Computed values

formula & space group & system & functional & remark & result & observed \\
\hline
V5Ge3 & I4/mcm & - & SCAN & - & formation energy per atom -0.5 eV/atom & formation enthalpy -331.8 kJ/mol, or -0.4299 eV/atom (tetragonal, 298 K) \\
Hf2BiP & R3m & - & r2SCAN & - & volume-normalised absorption cross-section of a small spherical particle in water over 400–700 nm 13 μm²/μm³; volume-normalised absorption cross-section of a small spherical particle in water over 700–1350 nm 4.7 μm²/μm³ & - \\
V2O2(AsO4) & P2_12_12_1 & - & r²SCAN+U & - & hole effective mass along the a axis 6.4 m0; hole effective mass along [001] 7.0 m0; hole mass along the b-axis 8.5 m0 & - \\
La4CuZnRh2O12 & P-1 & - & r²SCAN+U & - & energy above the convex hull 4 meV per atom; ρ_calc 7.22 g cm⁻³ & - \\
CaLa2CoO6 & P-1 & - & r²SCAN+U & - & ⟨q_Bader⟩(Ca) 1.52 e; ⟨q_Bader⟩(La) 2.13 e; ⟨q_Bader⟩(Co) 1.70 e; ⟨q_Bader⟩(O) -1.25 e & - \\
TaB3 & C2/m & - & r2SCAN & - & electric field gradient Vzz at Ta 1.36 ×10²¹ V/m²; quadrupole asymmetry parameter for tantalum 0.67; magnitude of the Ta quadrupole coupling constant 105 MHz; max. NQR freq. (Ta) 21.3 MHz & - \\
Cmce CoGe2(201) on Pm-3m PrMg(110) & - & - & r²SCAN+rVV10 & - & interface separation energy 2.60 J/m²; shortest film–substrate distance 2.62 Å; work function difference (CoGe2 minus PrMg) 1.34 eV & - \\
CrMoS4 & P-6m2 & at 300 K & r²SCAN+rVV10 & - & frequency at 50% cumulative lattice thermal conductivity for 100 nm grains 123 cm⁻¹; frequency at 90% cumulative lattice thermal conductivity for 100 nm grains 191 cm⁻¹ & - \\
SrPd2AuGe & P4/nmm & - & r2SCAN & - & K0 95 GPa & - \\
Ti2SnTaO8 & Cmmm & - & HSE06 & - & calculated smallest direct band-gap energy Eg,dir 1.18 eV; calculated Eg (with SOC) 1.18 eV & - \\
TaNbW2 & Fm-3m & - & SevenNet-0 (machine-learned potential) & without LO-TO splitting & highest-frequency Γ mode without LO–TO splitting 153 cm⁻¹ & - \\
C40H20F8N4O8 & P-1 & - & r²SCAN+rVV10 & - & V/N 10 Å³/atom & - \\